| compound | symmetry | functional | remark | result |
|---|---|---|---|---|
| Pa3Tl2KS8 | R3m | r2SCAN+rVV10 | - | cell volume (hexagonal axes, Z = 3) 1316 Å³; volume per atom 31.33 Å³ |
| ZnMgCd2S2Se2 | Fmm2 | PET-MAD-S 1.6 (machine-learned potential) | - | cell volume 792.4 Å³; number of atoms in the cell 32 |
| TlAuBr4 | C2/m | rev-vdW-DF2 | - | cell volume 394.1 Å³; number of atoms in the cell 12 |
| NbAg3S3Se | R3m | M06-SX | - | cell volume (hexagonal axes, 24 atoms) 674.4 Å³ |
| PbSe2 (lead diselenide) | I4/mcm | r2SCAN | - | cell volume 327.4 Å³; number of formula units Z 4 |
| Au8Ag | I4/mmm | PET-OMat-S (machine-learned potential) | - | cell volume 324.5 Å³; number of atoms in the cell 18 |
| NbFeSn2O6 | P4/mmm | PBE | doubtful | cell volume (10 atoms) 128.5 Å³ |
| ordered Nb0.25Ta0.75 | P4_2/mmc | PBEsol | - | cell volume 144.6 Å³; number of atoms in the cell 8; volume per atom 18.08 Å³ |
| B2 rubidium iodide | - | SCAN | - | cell volume (2 atoms) 86.11 Å³ |
| Co4Fe | I4/mmm | MEAM (force field) | - | cell volume 112.6 Å³; number of formula units Z 2; volume per atom 11.26 Å³ |
| COTe | R3m | HSE06+D3 | - | cell volume (hexagonal axes, Z = 3) 271.8 Å³ |
| Sn2I3Br3 | Pm | PBE+D3(BJ) | - | cell volume 292.6 Å³; number of formula units Z 1 |
| MgLi2Ge | Pmmn | r2SCAN | - | cell volume (8 atoms) 137.0 Å³; volume per atom 17.12 Å³ |
| beta-Al2Ca3N4 | - | PBE | - | cell volume (36 atoms) 487.9 Å³; volume per atom 13.55 Å³ |
| WTaZr | Imma | PBE | - | cell volume 233.9 Å³; number of atoms in the cell 12 |
| NaCoO2 | Pmmn | MACE-MPA-0 (machine-learned potential) | doubtful: it relaxed to a cell whose proportions differ from the given one's by over 8% | cell volume (8 atoms) 85.95 Å³ |
| AlCuTa | Amm2 | r2SCAN | - | cell volume (Z = 8) 344.4 Å³; volume per atom 14.35 Å³ |
| CsCl-type ZnZr | - | LDA | - | cell volume (Z = 1) 34.50 Å³ |
| TiSiO4 (titanium orthosilicate) | P4_122 | PBE | - | cell volume 498.6 Å³; number of atoms in the cell 24 |
| Lu3CaSe4 | Cmmm | SevenNet-0 (machine-learned potential) | - | cell volume (16 atoms) 373.9 Å³; volume per atom 23.37 Å³ |
| Y3BiO7 | P-1 | r2SCAN | - | cell volume (22 atoms) 304.5 Å³ |
| ordered Sr0.5Ca0.5I2 | Cmmm | r2SCAN+SOC | - | cell volume 551.6 Å³; number of atoms in the cell 12; volume per atom 45.97 Å³ |
| In2Bi2La2O | I4/mmm | HISS | - | cell volume 411.8 Å³; number of atoms in the cell 14 |
| SrHfNb2O8 | P-3m1 | PET-OMat-S (machine-learned potential) | - | cell volume 210.6 Å³; number of atoms in the cell 12; volume per atom 17.55 Å³ |
| BePb2F6 | P-3m1 | HSE06 | - | cell volume 111.9 Å³; number of atoms in the cell 9 |
| MoTaHfC3 | C2/m | PET-MAD-S 1.6 (machine-learned potential) | - | cell volume 268.5 Å³; number of formula units Z 4 |
| AgCuAu2Sc2 | I4/mmm | r2SCAN+SOC | - | cell volume 418.9 Å³; number of formula units Z 4 |
| Cu2AgPt | Cmmm | EAM (force field) | doubtful: it relaxed to a cell whose proportions differ from the given one's by over 8% | cell volume 108.3 Å³; number of formula units Z 2 |
| Cd4As5P3 | P2 | AM05 | - | cell volume (12 atoms) 282.3 Å³; volume per atom 23.52 Å³ |
| Al2Tl2SSe3 | P3m1 | r2SCAN+D3(BJ) | - | cell volume 214.8 Å³; number of formula units Z 1; volume per atom 26.85 Å³ |
| Cu5Pd5La2 | Pmmm | r2SCAN | - | cell volume (Z = 1) 202.6 Å³ |
| NiIrSi4 | P4/mmm | PET-OMat-S (machine-learned potential) | - | cell volume (6 atoms) 86.65 Å³ |